Simulation summary

We ran MACE-MPA-0+D3(BJ) (machine-learned potential) on Mg2Zn3Se3Te2 (space group R3m) and found that its softest optical mode frequency at q = 0 (negative if unstable) is 22.60 cm^-1. When Sc₂IrCo (space group P4/mmm, No. 123) is calculated with PET-OMat-S (machine-learned potential), the softest optical mode frequency at q = 0 (negative if unstable) is 127.4 cm^-1. We ran r²SCAN on In₂SnTeO₈ (space group Cmmm, No. 65) (P = 6 GPa) and found that its softest optical mode frequency at q = 0 (negative if unstable) is 64.04 cm^-1. We ran r²SCAN on Ag₂CdGeS₂Se₂ (space group Fmm2, No. 42) and found that its softest optical mode frequency at q = 0 (negative if unstable) is 28.01 cm^-1.